Computed values

HgZn3STe3 (space group R3m) / HSE06 / unit cell volume (hexagonal axes) 675.9 Å³ / number of atoms in the cell 24
Y₃Pd₂In₃ (space group #189) / r2SCAN / unit cell volume (8 atoms) 187.0 Å³
zinc-blende CdSe (space group F-43m) / vdW-DF-cx / unit cell volume (Z = 4) 228.6 Å³ / volume per atom 28.58 Å³
Mo₃Co (space group #223) / r2SCAN / unit cell volume 115.8 Å³ / number of atoms in the cell 8
inverse Heusler Ti₂CoSi / PBE / unit cell volume 218.3 Å³ / number of atoms in the cell 16
Sr₂LaTaO₆ (space group #148) / HSE06 / unit cell volume (hexagonal axes, 30 atoms) 456.1 Å³ / volume per atom 15.20 Å³
Ba₂IrHgN (space group #123) / r2SCAN+SOC / unit cell volume 129.7 Å³ / number of atoms in the cell 5 / volume per atom 25.94 Å³
beta-tridymite SiO2 (space group P63/mmc) / PBEsol / unit cell volume 205.4 Å³ / number of atoms in the cell 12 / volume per atom 17.12 Å³